At the DFT-HSE06 level, a substitutionally disordered alloy of B0.625Ga0.375N (space group P6_3/mmc, #194) (remark: The cell didn't keep the structure that is given, since its atoms moved up to 1.1 Å from their sites, so its values are those of a distorted form) shows a calculated band gap with spin-orbit coupling of 4.16 eV.